Calculations on CuAlTe2 (I-42d, tetragonal) with PBEsol+D3 yield a hole mass (harmonic mean over directions) of 0.252 m_e.